Calculated properties

compound & space group & case & method & remark & result \\
\hline
S$_3$SnZr & No. 62 & at a temperature of 300 K & r²SCAN+rVV10 & - & lattice heat conductivity 1.8 W m⁻¹ K⁻¹; lattice thermal conductivity without isotope scattering 1.8 W m⁻¹ K⁻¹; κ$_{ph}$ with boundary scattering for 100 nm grains 1.3 W m⁻¹ K⁻¹; lattice component of thermal diffusivity 1.1 mm²/s; volumetric specific heat at constant volume 1.59 MJ/(m³ K); heat-capacity-weighted anharmonic linewidth (% of frequency) 3.1 \\
Mg$_2$S$_3$Zn & No. 9 & sulfur vacancy, 4a position with (x, y, z) = (0.38, 0.08, 0.13) & HSE06 & - & charge-state transition level (0/+2) referenced to the VBM 2.20 eV; charge-state transition level (0/+2) under the CBM 1.89 eV; charge-state transition level (-1/0) referenced to the VBM 3.79 eV; charge-state transition level (-1/0) under the CBM 0.31 eV; charge-state transition level (-2/-1) referenced to the VBM 3.98 eV; charge-state transition level (-2/-1) under the CBM 0.12 eV \\
Cu$_2$MgRh & No. 139 & - & r2SCAN & - & density ρ 7.894 g/cc; mean distance to the closest neighbouring atom 2.641 Å; a 3.841 Å; unit-cell parameter c 7.250 Å; mean Rh-site bond distance (CN = 12) 2.666 Å \\
C$_{12}$H$_{12}$FN$_5$O$_3$ & No. 2 & - & r²SCAN+rVV10 & - & electron DOS effective mass 9.1 mₑ; CB effective density of states at 300 K 6.9e+20 cm^-3; energy offset of the second conduction band from the first 0.00 eV; m$_h$* 8.1 mₑ; hole DOS mass m$_{dh}$ 6.3 mₑ; effective density of states at the valence band edge at 300 K 3.9e+20 cm^-3 \\
IO$_5$Sm & No. 15 & - & HSE06, of the electrons alone, at long wavelengths & - & birefringence δ 0.030; refractive index n 1.888 \\
Fe$_2$Ga$_2$S$_5$ & No. 164 & - & v2-sregTM & not the ground state & maximum atom-resolved spin moment 3.442 Bohr magnetons \\
Si–Al–O–N glass (32.1 at.% Si, 8.5 at.% Al, 23.7 at.% O and 35.6 at.% N) & - & - & r²SCAN+rVV10 & a learned potential made the glass; this method failed its lab check; its conductivities tend to be low & Allen-Feldman thermal conductivity at 100 K 0.480 W m⁻¹ K⁻¹; Allen-Feldman thermal conductivity at 150 K 0.765 W m⁻¹ K⁻¹; Allen-Feldman thermal conductivity at 200 K 0.983 W m⁻¹ K⁻¹; Allen-Feldman thermal conductivity at 250 K 1.15 W m⁻¹ K⁻¹; Allen-Feldman thermal conductivity at 400 K 1.44 W m⁻¹ K⁻¹; Allen-Feldman thermal conductivity at 500 K 1.54 W m⁻¹ K⁻¹ \\
CoNiRuW & No. 47 & (001) plane strained biaxially by +3% & r²SCAN+rVV10 & - & magnetization M 0.34 μB per atom \\